NiBrI (R3m)
functional: MACE-MPA-0+D3(BJ) (machine-learned potential)
volume of the unit cell (hexagonal axes, Z = 3): 232.1 Å³
volume per atom: 25.79 Å³

HfPdAl (P-62c)
functional: DFT (r2SCAN)
volume of the conventional unit cell: 311.0 Å³
number of atoms in the cell: 18
volume per atom: 17.28 Å³